Simulation summary

Ti₂CoAl₅ (P4/mmm) by PET-OMat-S (machine-learned potential) => formation energy from the elements -0.42 eV atom⁻¹
Na₃Cd₂SbS₆ (C2/m) by HSE06 => computed smallest direct band-gap energy Eg,dir 1.76 eV, computed band gap with SOC 1.65 eV, computed Eg^dir (with SOC) 1.77 eV